First-principles data

At the DFT-r2SCAN level, Nd2Fe2Si2C [C2/m] shows an atomic volume of 17.2 Å³ per atom.
According to DFT-PBEsol, Cu2CdI4 [Fmm2] has an atomic volume of 31.8 Å³ per atom.
At the DFT-r2SCAN level, HfCu₂Au₂ [R-3m, no. 166] shows an atomic volume of 15.5 Å³ per atom.
According to WC, BaPbS₂ [Pm, no. 6] has an atomic volume of 29.5 Å³ per atom.
According to rVV10, ScAgP₂Se₆ [P-31c, no. 163] has an atomic volume of 24.9 Å³ per atom.
According to DFT-r2SCAN, Ca₃Rh₂In₃ [P-62m, no. 189] has an atomic volume of 24.3 Å³ per atom.
According to HISS, ScTiRh [P4/nmm, no. 129] has an atomic volume of 17.6 Å³ per atom.
According to DFT-r2SCAN, Y₃Ni₄Zn₂ [Amm2, no. 38] has an atomic volume of 17.1 Å³ per atom.
At the r²SCAN+rVV10 level, Tl₂PmSmSe₄ [P2/m, no. 10] shows an atomic volume of 29.8 Å³ per atom.
According to DFT-r2SCAN, ScRh₆Sb₄ [P-6m2, no. 187] has an atomic volume of 17.8 Å³ per atom.
According to r²SCAN+U, CaNiO₂ [R-3m, no. 166] has an atomic volume of 11.1 Å³ per atom.
At the r²SCAN+rVV10 level, Na₅TlC₁₂(BH₄)₂ [P-3m1, no. 164] shows an atomic volume of 11.3 Å³ per atom.